Computed values

| compound | space group | system | method | remark | result |
|---|---|---|---|---|---|
| Mg<sub>3</sub>SrSiN<sub>4</sub> | I4<sub>1</sub>/a | missing silicon atom (V<sub>Si</sub>) | r2SCAN with HSE06 band edges | - | transition level above valence band (+4/+3) 0.24 eV; transition level below conduction band (+4/+3) 3.52 eV; transition level above valence band (+3/+2) 1.11 eV; transition level below conduction band (+3/+2) 2.65 eV; transition level above valence band (+2/+1) 1.58 eV; transition level below conduction band (+2/+1) 2.18 eV |
| Ga<sub>2</sub>MgSiN<sub>4</sub> | I-42m | gallium antisite on the magnesium site (Ga<sub>Mg</sub>) | r2SCAN with HSE06 band edges | - | transition level above valence band (+1/0) 4.15 eV; transition level below conduction band (+1/0) 0.05 eV |
| Mg<sub>3</sub>Te<sub>2</sub>Se | Cc | fluorine replacing selenium (F<sub>Se</sub>) | HSE06 | - | transition level above valence band (+1/0) 2.48 eV; transition level below conduction band (+1/0) 0.73 eV; transition level above valence band (0/-1) 2.49 eV; transition level below conduction band (0/-1) 0.72 eV |
| orthorhombic HfSrO<sub>3</sub> | Pnma | missing strontium atom (V<sub>Sr</sub>) | r2SCAN with HSE06 band edges | - | transition level above valence band (+2/+1) 0.55 eV; transition level below conduction band (+2/+1) 5.31 eV; transition level above valence band (-1/-2) 1.09 eV; transition level below conduction band (-1/-2) 4.77 eV |
| defect chalcopyrite ZnGa2Se4 | I-4 | Se vacancy | r2SCAN with HSE06 band edges | - | transition level above valence band (+2/0) 0.85 eV; transition level below conduction band (+2/0) 1.67 eV; transition level above valence band (0/-2) 2.06 eV; transition level below conduction band (0/-2) 0.46 eV |
| SrS<sub>2</sub>C<sub>2</sub>N<sub>2</sub> | C2/c | missing nitrogen atom (V<sub>N</sub>) | DD-RSH-CAM | further charges may be stable | transition level above valence band (+1/0) 2.95 eV; transition level below conduction band (+1/0) 3.58 eV; transition level above valence band (0/-2) 4.42 eV; transition level below conduction band (0/-2) 2.10 eV; transition level above valence band (-2/-3) 5.78 eV; transition level below conduction band (-2/-3) 0.74 eV |
| BaBPO5 | P3221 | C on O's site, site 6c at 0.14 0.32 0.96 | HSE06 | - | transition level above valence band (+2/+1) 1.68 eV; transition level below conduction band (+2/+1) 5.85 eV; transition level above valence band (-1/-2) 4.91 eV; transition level below conduction band (-1/-2) 2.62 eV |
| a-InGaZnO₄ | - | substitutional rhenium on the indium site, mean over sites | HSE06 | this method failed its lab check; a learned potential made the glass | transition level above valence band (+3/+2) 1.76 eV; transition level below conduction band (+3/+2) 0.93 eV; transition level above valence band (+2/+1) 2.59 eV; transition level below conduction band (+2/+1) 0.10 eV |
| cubic GaN | - | missing nitrogen atom (V<sub>N</sub>) | r2SCAN with HSE06 band edges | - | transition level above valence band (+3/+2) 0.14 eV; transition level below conduction band (+3/+2) 2.87 eV; transition level above valence band (+2/+1) 0.29 eV; transition level below conduction band (+2/+1) 2.71 eV; transition level above valence band (+1/0) 2.82 eV; transition level below conduction band (+1/0) 0.18 eV |
| Zn2SnSiN4 | Pmn21 | Pr on Zn's site | HSE06 | 4f levels left out | transition level above valence band (+1/0) 2.52 eV; transition level below conduction band (+1/0) 0.03 eV |
| Ta<sub>3</sub>SBr<sub>7</sub> | Cm | fluorine replacing bromine (F<sub>Br</sub>), site 4b at 0.18 0.25 0.27 | DD-RSH-CAM | - | transition level above valence band (+1/0) 0.40 eV; transition level below conduction band (+1/0) 1.63 eV |
| Ga<sub>2</sub>Mg<sub>2</sub>SeS<sub>4</sub> | P-3m1 | fluorine replacing sulfur (F<sub>S</sub>), site 2d at 1/3 2/3 0.81 | r2SCAN+rVV10 with HSE06 band edges | - | transition level above valence band (0/-1) 0.81 eV; transition level below conduction band (0/-1) 0.53 eV |